Computed values

Br₄IIn [C2/c, no. 15] was studied in r2SCAN+rVV10, where its unit cell volume (Z = 4) equals 948.0 Å³ and its volume per atom equals 39.50 Å³.
Within PBEsol, AgCd₂InSe₄ [Cm, no. 8] is found to have a unit cell volume (Z = 2) of 443.3 Å³.
Within MACE-MPA-0+D3(BJ) (machine-learned potential), Ag₂HgS₂SnTe₂ [Fmm2, no. 42] is found to have a unit cell volume (32 atoms) of 914.4 Å³ and a volume per atom of 28.57 Å³.
Within HSE06, SeSn₃Te₂ [P-3m1, no. 164] is found to have a unit cell volume of 182.3 Å³ and a number of atoms in the cell of 6.
TlNpSe2Cl [P21/m] was studied in r2SCAN+rVV10, where its unit cell volume (Z = 2) equals 311.0 Å³.
Within PET-OMAD-S+D3(BJ) (machine-learned potential), MoSSe [P3m1, no. 156] is found to have a unit cell volume of 209.2 Å³ and a number of atoms in the cell of 12.
Hg₂Li₃Ra [P6/mmm, no. 191] was studied in r2SCAN, where its unit cell volume equals 155.9 Å³ and its number of formula units Z equals 1.
Within PET-OMat-S (machine-learned potential), As₂Mo₂O [R-3m, no. 166] (remark: doubtful: it relaxed to a cell whose proportions differ from the given one's by over 8%) is found to have a unit cell volume (hexagonal axes, Z = 3) of 350.7 Å³.
Within PBE, Ba₄O₅Sr [I4/mmm, no. 139] is found to have a unit cell volume of 426.4 Å³ and a number of formula units Z of 2.
Within PBEsol, Ba₂O₆ReTi [Fm-3m, no. 225] is found to have a unit cell volume (Z = 4) of 505.0 Å³ and a volume per atom of 12.62 Å³.
Z-phase CrNNb was studied in PBEsol, where its unit cell volume equals 65.39 Å³, its number of formula units Z equals 2 and its volume per atom equals 10.90 Å³.
Within PET-OMat-S (machine-learned potential), Ba₂O₆TiZr [Pmm2, no. 25] is found to have a unit cell volume of 143.8 Å³ and a number of formula units Z of 1.